Simulation summary

compound, symmetry, theory, bulk modulus B [GPa]
orthorhombic Sc2Ru3Sn, Cmmm, r²SCAN, 170
orthorhombic ordered LaP0.2As0.8, Immm, PET-MAD-S 1.6 (machine-learned potential), 61
monoclinic La6As3P2Te, C2/m, r2SCAN+rVV10, 72
triclinic K7Pt4(CN)16·6H2O, P-1, r2SCAN+rVV10, 23
monoclinic Cr2Se2IBr, Pm, r2SCAN+rVV10, 31
orthorhombic Co3O5F, Pmn2_1, r2SCAN+U, 194
cubic Co3Si, Fm-3m, r²SCAN, 225
calcium metaborate(I), -, r2SCAN+rVV10, 88
hexagonal PrRh6Ge4, P-6m2, r²SCAN, 192
cubic Hf6In2N, Fm-3m, r²SCAN, 135
orthorhombic MnAs2, Pnnm, GGA-PBEsol, 146
monoclinic Pd6Pt2Bi, C2/m, r²SCAN, 179
Sr2RuCoO6, C2/m, SevenNet-0 (machine-learned potential), 109
rhombohedral LaScTe2, R-3m, r²SCAN, 62
rhombohedral ordered Al0.8Ga0.2N, R-3m, PET-MAD-S 1.6 (machine-learned potential), 242
tetragonal Sc6Cu2Ga3Sn, I4mm, MACE-MPA-0 (machine-learned potential), 75
BaGd2NiO5, Immm, r2SCAN+U, 139
γ-MoC, P-6m2, r²SCAN, 364
YTiCo4, F-43m, r²SCAN, 137
tetragonal Mg6AgZn, I4/mmm, GGA-PBEsol, 45
Mg2ZnGa, P4/mmm, r²SCAN, 55
orthorhombic ScMg5Rh6, Cmmm, r²SCAN, 131
Na2SnTeO6, P-31c, r²SCAN, 72
cubic SrLu2Se4, Fd-3m, MACE-MPA-0 (machine-learned potential), 49